DFT results

formula; space group; functional; remark; result; experimental value
CsCu2GeF8; C2/m; r2SCAN meta-GGA; -; "distance to the convex hull 104 meV per atom; atomization energy per atom 3.88 eV per atom; ρ_calc 4.48 g/cc"; -
Na2CdOTe; P4/mmm, No. 123; r2SCAN meta-GGA; -; "distance to the convex hull 39 meV per atom; atomization energy per atom 2.81 eV per atom; ρ_calc 5.19 g/cc; formation energy per atom including spin-orbit coupling -1.137 eV per atom"; -
SrMgSn2Se4; P2/m, No. 10; r2SCAN+rVV10; -; "distance to the convex hull 119 meV per atom; atomization energy per atom 3.77 eV per atom; ρ_calc 5.19 g/cc; formation energy per atom including spin-orbit coupling -1.079 eV per atom"; -
Cs2LiIrCl6; P-3m1, No. 164; r2SCAN+rVV10; -; "distance to the convex hull 0.0 meV per atom; atomization energy per atom 3.62 eV per atom; ρ_calc 4.31 g/cc; formation energy per atom including spin-orbit coupling -1.760 eV per atom"; -
RhAsSe; P213, No. 198; r2SCAN meta-GGA; -; "distance to the convex hull 10 meV per atom; atomization energy per atom 4.28 eV per atom; ρ_calc 8.02 g/cc"; RhAsSe (pyrite-type derivative): density 8.16 g/cm³ (298 K, X-ray density)
Rb3KW2S8; P-3m1, No. 164; r2SCAN+rVV10; -; "distance to the convex hull 66 meV per atom; atomization energy per atom 4.29 eV per atom; ρ_calc 3.44 g/cc; formation energy per atom including spin-orbit coupling -1.085 eV per atom"; -
β-TcCl3; -; r2SCAN+rVV10; -; "distance to the convex hull 18 meV per atom; atomization energy per atom 3.61 eV per atom; ρ_calc 3.98 g/cc"; -
SrLa2Se4; Cmcm, No. 63; r2SCAN+rVV10; -; "distance to the convex hull 82 meV per atom; atomization energy per atom 5.33 eV per atom; ρ_calc 5.18 g/cc"; -
LiMoF4; P21/c, No. 14; r2SCAN+U; -; "distance to the convex hull 15 meV per atom; ρ_calc 4.12 g/cc"; -
K2AcNpSe4; P2/m, No. 10; r2SCAN+rVV10; -; "distance to the convex hull 9 meV per atom; atomization energy per atom 4.62 eV per atom; ρ_calc 5.54 g/cc; formation energy per atom including spin-orbit coupling -1.914 eV per atom"; -
Ca5(PO4)3F; P63/m; r2SCAN meta-GGA; -; "distance to the convex hull 0.0 meV per atom; atomization energy per atom 5.90 eV per atom; ρ_calc 3.21 g/cc"; density 3.18 g/cm³ (fluorapatite, synthetic)
C16H16N4O; P-1, No. 2; r2SCAN+rVV10; -; "distance to the convex hull 238 meV per atom; atomization energy per atom 4.96 eV per atom; ρ_calc 1.44 g/cc"; -
RbNaPu2Br8; P2/m, No. 10; r2SCAN+rVV10; -; "distance to the convex hull 78 meV per atom; atomization energy per atom 3.64 eV per atom; ρ_calc 4.75 g/cc; formation energy per atom including spin-orbit coupling -1.845 eV per atom"; -
Li7Sr2CuN4; Imm2; r2SCAN meta-GGA; -; "distance to the convex hull 8 meV per atom; atomization energy per atom 3.20 eV per atom; ρ_calc 2.98 g/cc"; -
Tl2CmP2S7; C2/m; r2SCAN+rVV10; -; "distance to the convex hull 0.0 meV per atom; atomization energy per atom 3.98 eV per atom; ρ_calc 5.23 g/cc; net magnetisation 0.00 μB per formula unit; formation energy per atom including spin-orbit coupling -0.827 eV per atom"; -
C14H12F2N4O4; Cc, No. 9; r2SCAN+rVV10; -; "distance to the convex hull 269 meV per atom; atomization energy per atom 5.04 eV per atom; ρ_calc 1.61 g/cc"; -
RbI3O8; P-4, No. 81; r2SCAN+rVV10; -; "distance to the convex hull 22 meV per atom; atomization energy per atom 2.92 eV per atom; ρ_calc 4.86 g/cc; formation energy per atom including spin-orbit coupling -0.576 eV per atom"; -
Rb2K2OI2; I4/mmm; r2SCAN+rVV10; -; "distance to the convex hull 0.0 meV per atom; atomization energy per atom 2.85 eV per atom; ρ_calc 3.43 g/cc; formation energy per atom including spin-orbit coupling -1.520 eV per atom"; -
Gd2HgO4; C2/m, No. 12; r2SCAN meta-GGA; -; "distance to the convex hull 0.0 meV per atom; atomization energy per atom 5.65 eV per atom; ρ_calc 8.87 g/cc; formation energy per atom including spin-orbit coupling -2.815 eV per atom"; -
C12H20MnN6O8S2; C2/m, No. 12; r2SCAN+rVV10; -; "distance to the convex hull 324 meV per atom; atomization energy per atom 4.42 eV per atom; ρ_calc 1.62 g/cc"; -
HoYAc2O6; P21/c; r2SCAN meta-GGA; 4f levels left out; "distance to the convex hull 0.0 meV per atom; ρ_calc 8.40 g/cc; formation energy per atom including spin-orbit coupling -3.751 eV per atom"; -
RbGaAs; C2/m; r2SCAN+rVV10; -; "distance to the convex hull 24 meV per atom; atomization energy per atom 2.82 eV per atom; ρ_calc 4.44 g/cc"; -
Na2P3; Fmmm; r2SCAN meta-GGA; -; "distance to the convex hull 30 meV per atom; atomization energy per atom 2.89 eV per atom; ρ_calc 2.10 g/cc"; -
VSbSe4; C2/m, No. 12; r2SCAN+rVV10; -; "distance to the convex hull 14 meV per atom; atomization energy per atom 3.63 eV per atom; ρ_calc 5.55 g/cc; formation energy per atom including spin-orbit coupling -0.533 eV per atom"; -